DFT results

With r²SCAN, we obtain for Ag2MgSiTe4 (I-4, #82) an electronic permittivity by r2SCAN of 7.90.
Calculations on BiSc3Ti5O16 (C2/m, #12) with r²SCAN yield an electronic permittivity by r2SCAN of 5.22.